{"compound": "ordered Sn0.0625Si0.4375Ge0.5", "space_group": "F-43m, No. 216", "method": "DFT (PBE)", "unit-cell volume [Å³]": 1474, "number of atoms in the cell": 64, "volume per atom [Å³]": 23.03}
{"compound": "Y2CoIn", "space_group": "Cmcm, No. 63", "method": "r2SCAN meta-GGA", "unit-cell volume [Å³]": 385.6, "number of formula units Z": 4}
{"compound": "cubic BaTiO3", "space_group": "Pm-3m, No. 221", "method": "PET-OMATPES (a learned potential that was trained on r2SCAN), at its own relaxed structure and not DFT's", "unit-cell volume (Z = 1) [Å³]": 63.80}
{"compound": "La2Pt3Hg3", "space_group": "Amm2", "method": "DFT (PBEsol)", "unit-cell volume [Å³]": 354.9, "number of atoms in the cell": 16}
{"compound": "ordered ZnS0.5Te0.5", "space_group": "R3m, No. 160", "method": "Stillinger-Weber (force field)", "unit-cell volume (hexagonal axes, 12 atoms) [Å³]": 291.4}
{"compound": "Hf4ZrAl", "space_group": "P-6, No. 174", "method": "PET-OMAD-S (machine-learned potential)", "unit-cell volume (6 atoms) [Å³]": 124.7, "volume per atom [Å³]": 20.79}
{"compound": "CuAu-type In0.5Ga0.5As", "method": "r2SCAN meta-GGA", "unit-cell volume (4 atoms) [Å³]": 102.2}
{"compound": "In3Cu5O4", "space_group": "Cm, No. 8", "method": "DFT (PBEsol)", "unit-cell volume [Å³]": 371.8, "number of formula units Z": 2}